Q: What does DFT (r2SCAN) give for Ag₄K₂S₃ (C2/m)?
A: The mean Bader basin volume (K) is 21.0 Å³, the mean Bader basin volume (Ag) is 19.6 Å³ and the mean Bader basin volume (S) is 28.6 Å³.

Task: estimate the r2SCAN+rVV10 result for KInTe2 (I4/mcm).
Answer: mean Bader basin volume (K) 21.7 Å³, mean Bader basin volume (In) 22.7 Å³ and mean Bader basin volume (Te) 45.6 Å³